Computed values

crystal & symmetry & case & theory & remark & result \\
\hline
Ba$_2$MgO$_6$Se & Fm-3m & - & MACE-MPA-0+D3(BJ) (machine-learned potential) & - & lowest q = 0 optical phonon frequency ν$_{opt}$ (minus sign if imaginary) 132.2 cm-1 \\
SnO & Pmn21 & holes & HSE06 + SOC & - & Seebeck coefficient at 600 K and a carrier concentration of 1e+18 cm⁻³ 628 uV/K; Seebeck coefficient at 600 K and a carrier concentration of 1e+19 cm⁻³ 430 uV/K; Seebeck coefficient at 600 K and a carrier concentration of 1e+20 cm⁻³ 236 uV/K; Seebeck coefficient at 600 K and a carrier concentration of 1e+21 cm⁻³ 82 uV/K \\
amorphous Fe39B25Co21Y15 & - & - & DFT-r2SCAN & a learned potential made the glass & c$_v$ (harmonic, 500 K) 0.462 J/g·K; c$_v$ (harmonic, 600 K) 0.471 J/g·K \\
Se$_4$Te$_2$VW$_2$ & P3m1 & - & rVV10 & - & average volume per atom 23.4 Å3/atom \\
CdCs$_2$O$_4$Th & P2/m & - & r²SCAN shifted to the HSE06 gap & - & n$_∞$ 1.96; optical dielectric constant 3.83; optical constant n at 589 nm 2.00; birefringence in the long-wavelength limit 0.072; Δn at 589 nm 0.078; Abbe number (ν$_d$) 31 \\
CaCrCuSe$_3$ & P2$_1$/m & - & DFT-r2SCAN & - & AFM–PM transition temperature T$_N$ 92 K; magnetic ordering temperature in the mean-field approximation 215 K; Curie-Weiss temperature θ$_{CW}$ 191 K; spin wave (SW) bandwidth W$_{SW}$ 58 meV; largest spin-wave velocity 4.1 km/s; lowest spin-wave speed c$_{min}$ 0.84 km/s \\
BaPt$_2$S$_4$ & P2$_1$/m & hole-type charge carriers & HSE06 + SOC & - & maximum PF/τ at room temperature 15 ×10¹⁰ W/(m K² s); maximum PF/τ at 600 K 25 ×10¹⁰ W/(m K² s); maximum PF/τ at 900 K 29 ×10¹⁰ W/(m K² s) \\
BaH$_2$NiSb & P6$_3$/mmc & - & DFT-r2SCAN & - & mean Bader basin volume V$_{Bader}$ of Ba 25.1 Å3; mean Bader basin volume V$_{Bader}$ of Ni 14.7 Å3; mean Bader basin volume V$_{Bader}$ of Sb 31.4 Å3; mean Bader basin volume V$_{Bader}$ of H 7.4 Å3 \\